DFT results

compound; symmetry; theory; calculated E_g [eV]
Gd2TeI2; R-3m; hybrid DFT (HSE06); 0.0
Rb2Sr2TeO6; C2/m; hybrid DFT (HSE06); 4.0